DFT results

* La4AuAl12 [Im-3m], 197Au Mössbauer spectrum: r2SCAN Au Mössbauer ΔE_Q 0.00 mm/s
* MgHfAuZn [F-43m], 197Au Mössbauer spectrum: r2SCAN Au Mössbauer ΔE_Q 0.00 mm/s
* CuAuBe4 [F-43m], Au-197 Mossbauer data: r2SCAN Au Mössbauer ΔE_Q 0.00 mm/s
* L21 AgAuZn2, Au-197 Mossbauer data: r2SCAN Au Mössbauer ΔE_Q 0.00 mm/s
* AgAuZn4 [F-43m], 197Au Mössbauer spectrum: r2SCAN Au Mössbauer ΔE_Q 0.00 mm/s
* AgAuCd2 [Fm-3m], 197Au Mössbauer spectrum: r2SCAN Au Mössbauer ΔE_Q 0.00 mm/s